| Crystal | Space group | Case | Theory | Remark | Result |
|---|---|---|---|---|---|
| InGa3P2As2 | R3m, No. 160 | +3.38% [0001]/[1-100] shear strain | hybrid DFT (HSE06) | - | calculated direct gap Eg,dir 0.981 eV; E_strained − E_unstrained 3.320 meV per atom; shear stress component 1.381 GPa |
| K3PS4 | Pnma | - | r²SCAN+rVV10 | - | average Bader volume of K 21.3 Å3; average Bader volume of P 10.2 Å3; average Bader volume of S 34.1 Å3 |
| BaY2Zn3 | P4/mmm, No. 123 | - | DFT (r2SCAN) | - | bulk modulus 46 GPa |
| ZrNiSi | P4/nmm | - | DFT-PBEsol | - | min. optical phonon freq. at Γ (imag. as negative) 144.8 1/cm; ρab (phonon-limited, 300 K) 21.06 uOhm cm; phonon contribution to the c-axis resistivity at 300 K 37.77 uOhm cm; electron-phonon coupling constant λ 0.192; electronic mean free path ℓ at 300 K 8.179 nm |
| BiScO4 | P2/c, No. 13 | - | G0W0@r²SCAN (with r²SCAN's spin-orbit coupling added) | - | calculated difference between the direct and fundamental band gaps (G0W0+SOC) 0.05 eV |
| W2V3 | Fmmm, No. 69 | in the Ta2V3 lattice | hybrid DFT (HSE06) | - | electronic density of states near the Fermi level (within about 0.2 eV) 0.774 states/eV per atom |
| YRhPtPd | Pmmm, No. 47 | in the ScRhPtPd lattice | optB88-vdW | - | electronic density of states near the Fermi level (within about 0.2 eV) 0.989 states/eV per atom; Fermi-surface average of vF 3.578 10⁵ m/s |
| Mg6Ga5Al | Immm, No. 71 | - | hybrid DFT (HSE06) | - | electronic density of states near the Fermi level (within about 0.4 eV) 0.298 states/eV per atom |
| LiMg2Pd(311) surface | Fm-3m, No. 225 | - | DFT (r2SCAN) | - | surface energy per unit area 1.03 J/m² |
| CrNi5Al6 | Cmmm, No. 65 | - | DFT (r2SCAN) | - | average Bader volume of Cr 14.6 Å3; average Bader volume of Ni 18.3 Å3; average Bader volume of Al 6.7 Å3 |
| Sn5Sb4Te | Immm, No. 71 | - | r²SCAN+rVV10 | - | color coordinate L* 91; CIELAB a* (+ red, − green) 0.00; b* -2; chroma C* 2 |
| HfIr5Al4 | P4/mmm, No. 123 | +2.25% strain applied along the [001] axis | DFT-PBEsol | - | atomic volume 14.2 A^3/atom |
| Co9S4 | I4/m | - | DFT (r2SCAN) | - | mass density 6.53 g/cc; formation energy with respect to competing phases 161 meV per atom; cohesive energy Ec 4.33 eV atom⁻¹; electronic density of states at the Fermi level N(EF) 0.52 per eV per atom |
| Mg16CuAl12 | Cm, No. 8 | - | DFT (r2SCAN) | - | calculated E_gap 0.00 eV |
| MnRhCu2 | P4/mmm, No. 123 | - | DFT (r2SCAN) | - | Vzz(Mn) 2.58 ×10²¹ V/m²; manganese electric field gradient (EFG) asymmetry parameter 0.00; Mn quadrupolar coupling constant CQ (absolute value) 20.6 MHz; highest pure quadrupole resonance frequency of manganese 6.17 MHz; Vzz(Rh) -5.62 ×10²¹ V/m²; rhodium electric field gradient (EFG) asymmetry parameter 0.00 |
| Ca3Sn13 | Amm2 | - | DFT (r2SCAN) | - | ρλ figure of merit along the worst transport axis 27.2 ×10⁻¹⁶ Ω m² |
| NdAu2In4 | Pnma | - | DFT (r2SCAN) | - | real part of the dielectric function at 633 nm -1.7; imaginary part of the relative permittivity at 633 nm 33 |
| Ba24MnZr5O36 | P-3, No. 147 | - | DFT (r2SCAN) | the magnetic order is undecided | net magnetic moment μ 0.05 μ_B/atom |
| LiTaPtCd | F-43m, No. 216 | - | DFT-PBEsol | - | min. optical phonon freq. at Γ (imag. as negative) 141.9 1/cm; optical birefringence (extraordinary minus ordinary) 0.000 |
| SrCa2TeO6 | R-3, No. 148 | - | r²SCAN+D4 | - | min. optical phonon freq. at Γ (imag. as negative) 146.6 1/cm; relative permittivity εr (electronic contribution, averaged over directions) 3.329; n∞ (orientational average) 1.825; optical birefringence (extraordinary minus ordinary) -0.002 |
| HfTiAu2 | P4mm, No. 99 | - | r²SCAN+SOC | - | atomic volume 18.0 A^3/atom |
| Mo3Si4 | I-43d, No. 220 | - | DFT (r2SCAN) | - | atomic volume 14.5 A^3/atom |
| Lu4SnSiS2 | I-4m2, No. 119 | in the Y4SnSiS2 lattice | PBEsol+U+SOC | - | electronic density of states near the Fermi level (within about 0.2 eV) 0.217 states/eV per atom |
| RbPuSn2Br8 | P-1, No. 2 | - | r²SCAN+rVV10 shifted to the HSE06 gap | - | refractive index extrapolated to infinite wavelength 1.91; high-frequency dielectric constant 3.67; refractive index at 589 nm 1.96; long-wavelength birefringence 0.069; Δn(589 nm) 0.081; Abbe value 26 |